## ScMgAu2Ga2 (P-3m1, #164)
r²SCAN results
bulk modulus: 92 GPa

## NaLiYb2F8 (Cmcm, #63)
r²SCAN results
density: 5.98 g/cm³

## Ti6Ga2S (Fm-3m)
HISS+SOC results
volume: 16.4 Å³ per atom

## Ti3Ir2CoAl3 (P-62m)
r²SCAN results
lowest optical phonon at the zone centre (negative if imaginary): 98.56 cm⁻¹

## HfV2Co (P3m1, #156)
r²SCAN results
energy of formation: -0.10 eV per atom

## K2Ni(CO3)2·4H2O (P2_1/c, #14), 300 K
r2SCAN+U+rVV10 results
cubic forces at classical thermal displacements percent of harmonic: 17

## Ba4Hf3O10 (I4/mmm, #139), substitutional Cl on the O site (Cl(O)), 4e (0, 0, 0.21)
r2SCAN with HSE06 band edges results
transition level above valence band (+1/0): 5.18 eV
transition level below conduction band (+1/0): 0.01 eV

## MnFeSiO4 (Pnma, #62), 600 K
r2SCAN+U results
cubic forces at classical thermal displacements percent of harmonic: 20
four phonon percent of heat carrying phonons scattering: 18
tunnelling percent of conductivity: 31

## Rb2TbYO4 (P-3m1, #164), O-site vacancy (V(O)), 2d (1/3, 2/3, z) with z = 0.59
r2SCAN with HSE06 band edges results
remark: further charges may be stable; 4f levels left out
transition level above valence band (+2/+1): 2.50 eV
transition level below conduction band (+2/+1): 2.80 eV
transition level above valence band (+1/0): 4.15 eV
transition level below conduction band (+1/0): 1.16 eV

## Sc8CoAu5Cu2 (I4/mmm, #139)
GGA-PBEsol results
energy of formation: -0.61 eV per atom

## HfFe4Al8 (I4/mmm, #139)
r²SCAN results
plasma frequency: 3.62 eV
rms Fermi velocity: 4.17 ×10⁵ m/s
resistivity times mean free path: 17.8 ×10⁻¹⁶ Ω m²
lowest plasma frequency: 2.94 eV
highest plasma frequency: 3.92 eV
resistivity times mean free path along best axis: 15.3 ×10⁻¹⁶ Ω m²

## InGeTe3 (R-3)
r2SCAN + spin-orbit coupling results
remark: The undoped crystal's own electrons and holes change the coefficient by 10 μV/K or more up to 10¹⁹ per cm³ at 900 K, and the second set's often at heavier doping and lower temperature too. Those values hang on the gap, and on giving electrons and holes the same relaxation time. r2SCAN usually makes a gap too narrow. HSE06 gives these bands a gap of 0.95 eV
undoped carriers of each sign (600 K): 5.2e+16 per cm³
undoped carriers of each sign (900 K): 1.6e+18 per cm³

## (012)-oriented ZrTiCo surface (Pnma, #62), NSP calculation
r²SCAN results
surface energy: 2.15 J/m²

## Sr2RuGa2 (C2/m, #12)
r²SCAN results
interband ε2 (0.5 eV): 46
interband ε2 (0.75 eV): 31
interband ε2 (1 eV): 24
interband ε2 (1.25 eV): 22
interband ε2 (1.5 eV): 18
interband ε2 (2 eV): 15

## ZnGa2SiN4 (I-4, #82)
HSE results
energy of formation: -0.68 eV per atom

## SrLaMg2Co (P4/mmm)
r²SCAN results
quadrupole coupling size (La): 29.4 MHz
highest NQR line (La): 6.30 MHz
field gradient Vzz (Mg): -2.80 ×10²¹ V/m²
field gradient's asymmetry (Mg): 0.26
quadrupole coupling size (Mg): 13.5 MHz
highest NQR line (Mg): 3.98 MHz

## FeRu6P4 (P-6m2)
r²SCAN results
states at the Fermi level: 0.36 per eV per atom

## Fe3Co2 (Fmmm, #69)
r²SCAN results
density of states within about 0.4 eV of the Fermi level: 0.484 states/eV per atom
spin polarisation near the Fermi level: -45.45 %
largest spin moment on one atom: 2.879 μB

## Li4Sr2AsPH2 (Amm2, #38)
r²SCAN results
volume: 16.8 Å³ per atom

## TiPdAg (P4/nmm, #129)
r²SCAN results
states at the Fermi level per eV per atom of its element (Ti 3d): 0.80
states at the Fermi level per eV per atom of its element (Pd 4d): 0.22
states at the Fermi level per eV per atom of its element (Ag 4d): 0.036

## PdPt9Ga2 (P4/mmm, #123)
r²SCAN results
energy of formation: -0.30 eV per atom

## Rb5NpS6 (C2/m, #12)
r2SCAN+rVV10 results
energy above hull: 118 meV/atom
cohesive energy: 3.59 eV/atom
density: 3.74 g/cm³
formation energy with spin-orbit coupling: -1.321 eV/atom

## (11-20)-oriented BaSrTe2 surface (R3m, #160), 11.7 Å thin film
HSE results
surface electron affinity: 1.99 eV

## BaCa3Mg8 (R3m, #160)
r²SCAN results
nearest neighbours (Mg–Mg): 3.11 Å
nearest neighbours (Ca–Mg): 3.61 Å
nearest neighbours (Ba–Mg): 3.71 Å